Computed values

r2SCAN with HSE06 band edges predicts that a Si-on-Ga substitution (SiGa) in ordered In$_{0.25}$Ga$_{0.75}$N (space group Cm) (site 2a at 0.5 0 0.5, in equilibrium with the phases into which the crystal would decompose) (remark: further charges may be stable) has an E$_f$(q = +1, E$_F$ = E$_{VBM}$) of -1.56 eV and an E$_f$(q = 0, E$_F$ = E$_{VBM}$) of 0.60 eV. DFT-r2SCAN gives Ta3Cu2N (space group P4132) an atomic volume of 13.5 Å^3/atom. DFT-HSE06 gives the (1 0 0) surface plane of Ga$_3$PAs$_2$ (space group C2) (11.8 Å film) an E$_{vac}$ − E$_{CBM}$ of 3.87 eV. r2SCAN+U predicts that Ba3Ti20O40 (space group C2/m) has an effective mass of electrons along the crystallographic b axis of 8.9 m0, an electron effective mass at 20° from the a axis of 10 m0 and an electron effective mass at 20° from the normal to the ab plane of 26 m0. r2SCAN+U predicts that Ba2CoInO5 (space group P21) has an atomic volume of 15.8 Å^3/atom. r2SCAN+U gives monoclinic perovskite bismuth manganite (space group C2/c) a B$_0$ of 105 GPa. DFT-PBEsol gives Y$_6$Si$_2$PTe$_3$ (space group C2/m) a calculated band gap E$_g$ of 0.00 eV. r2SCAN with HSE06 band edges predicts that the Eu/AlGaAs$_2$(110) metal-semiconductor junction (remark: this method failed a lab check: a barrier's change between two contacts on one III–V crystal; this method failed a lab check: a barrier's change between two nitrides or other such compounds on Si or Ge) has an electron Schottky barrier of 0.66 eV and a hole Schottky barrier of 1.07 eV. LAK gives Mg$_2$ZnO$_3$ (space group P4/nmm) a calculated band gap E$_g$ of 3.22 eV. PET-OMat-S (machine-learned potential) predicts that NpPSe (space group P4/nmm) has a wavenumber of the lowest-lying optical phonon at the Brillouin zone centre (negative if imaginary) of 47.53 cm⁻¹. LAK gives Be$_4$FeGe (space group F-43m) an enthalpy of formation of 0.12 eV per atom. r2SCAN+rVV10 gives NaMgAs(001) [P4/nmm] with a Ta$_2$C(0001) [P-3m1] overlayer, coincidence cell 2 a minimum distance across the interface d$_{min}$ of 2.84 Å and a potential step due to the interface dipole of 2.96 eV.